Calculated properties

compound & method & remark & result \\
\hline
Au(100) on a LaSF(001) substrate & r2SCAN+rVV10 & this method failed a lab check: work of separation & interfacial work of separation 1.02 J/m² \\
Nd(0001) on a CaZnF$_4$(101) substrate, coincidence cell 2 & r2SCAN+rVV10 & this method failed a lab check: work of separation & interfacial work of separation 2.32 J/m² \\
Li(111) on a Ta$_4$AlC$_3$(0001) substrate & r2SCAN+rVV10 & - & interfacial work of separation 2.34 J/m²; shortest distance across the interface 2.67 angstrom; work function difference (film minus the substrate) -1.54 eV \\
Fm-3m KBr(100) on Fm-3m SrSe(100) & r2SCAN+rVV10 & - & interfacial work of separation 0.600 J/m²; shortest distance across the interface 3.21 angstrom; interface dipole Δ -0.469 eV \\
Pnma Sb2S3(100) on P-4m2 InGaP2(100) [zincblende (110)] & r2SCAN+rVV10 & - & interfacial work of separation 0.39 J/m²; shortest distance across the interface 2.73 angstrom; interface dipole Δ -0.41 eV \\
B$_6$P(01$\bar{1}$2) on an AlGaN$_2$(010) [wurtzite (10-10)] substrate & r2SCAN+rVV10 & - & interfacial work of separation 2.77 J/m²; shortest distance across the interface 1.55 angstrom; interface dipole Δ 0.71 eV \\
OsAl$_2$(001) on a Ba$_3$V$_2$O$_8$(01$\bar{1}$2) substrate & r2SCAN+rVV10 & - & interfacial work of separation 1.13 J/m²; shortest distance across the interface 1.82 angstrom; interface dipole Δ 1.28 eV \\
P63/mmc PtSn(10-10) on Fm-3m ErAs(100) & r2SCAN+rVV10 & - & interfacial work of separation 1.18 J/m²; shortest distance across the interface 2.56 angstrom; work function difference (film minus the substrate) 0.44 eV \\